With DFT-r2SCAN, we obtain for CaZnGa in #44 a share of sunlight that a flat surface absorbs of 42 %, a plasmonic quality −ε1/ε2 at 633 nm of 0.00, a reflectance at 633 nm of 58 % and a transmittance of daylight through a film 10 nm thick of 18 %. With DFT-r2SCAN, we obtain for BaGe in #63 a share of sunlight that a flat surface absorbs of 60 %, a plasmonic quality −ε1/ε2 at 633 nm of 0.00, a reflectance at 633 nm of 40 %, a transmittance of daylight through a film 10 nm thick of 33 %, a contrast of the reflectance between polarisations at 633 nm of 8 points and a ratio of the second-greatest to the greatest of the three principal plasma energies of 0.69. Calculations on BaLuTe2 in R-3m with r²SCAN+rVV10 yield a share of sunlight that a flat surface absorbs of 62 % and a plasmonic quality −ε1/ε2 at 800 nm of 0.20. Calculations on Mo2ReSiC in #63 with DFT-r2SCAN yield a share of sunlight that a flat surface absorbs of 38 %, a plasmonic quality −ε1/ε2 at 450 nm of 0.10, a reflectance at 450 nm of 53 % and a contrast of the reflectance between polarisations at 450 nm of 14 points. Calculations on T2-W5SiB2 with DFT-r2SCAN yield a share of sunlight that a flat surface absorbs of 31 %, a plasmonic quality −ε1/ε2 at 633 nm of 0.68, a reflectance at 633 nm of 69 %, a contrast of the reflectance between polarisations at 633 nm of 1 points and a ratio of the second-greatest to the greatest of the three principal plasma energies of 0.97. Calculations on SrRh2B2 in #70 with DFT-r2SCAN yield a share of sunlight that a flat surface absorbs of 51 %, a plasmonic quality −ε1/ε2 at 532 nm of 0.00, a reflectance at 532 nm of 49 %, a transmittance of daylight through a film 10 nm thick of 24 % and a contrast of the reflectance between polarisations at 532 nm of 6 points. With DFT-r2SCAN, we obtain for Li2PtSi in P63/mmc a share of sunlight that a flat surface absorbs of 34 %, a plasmonic quality −ε1/ε2 at 633 nm of 1.32, a reflectance at 633 nm of 56 %, a transmittance of daylight through a film 10 nm thick of 49 %, a contrast of the reflectance between polarisations at 633 nm of 70 points and a ratio of the second-greatest to the greatest of the three principal plasma energies of 1. With DFT-r2SCAN, we obtain for Heusler MgPd2Sb a share of sunlight that a flat surface absorbs of 43 %, a plasmonic quality −ε1/ε2 at 633 nm of 0.00, a reflectance at 633 nm of 39 %, a transmittance of daylight through a film 10 nm thick of 27 %, a contrast of the reflectance between polarisations at 633 nm of 0 points and a ratio of the second-greatest to the greatest of the three principal plasma energies of 1.